{"formula": "Ga3ScAl2N6", "sg": "P31m", "case": "(10-10) surface, 14.5 Å film", "xc": "MACE-MPA-0+D3(BJ) (machine-learned potential)", "E_surf [J/m2]": 2.21}
{"formula": "ZnAl8As9 (211)", "sg": "#119", "xc": "r2SCAN", "E_surf [J/m2]": 0.88}
{"formula": "Cd5S3Se2", "sg": "R3m", "case": "(11-20) surface, 6.3 Å film", "xc": "SCAN", "remark": "doubtful: it includes the strain energy of another functional's geometry", "E_surf [J/m2]": 0.44}
{"formula": "CoFe", "sg": "P21/m", "case": "(010) surface, 9.9 Å film", "xc": "MEAM (force field)", "E_surf [J/m2]": 2.21}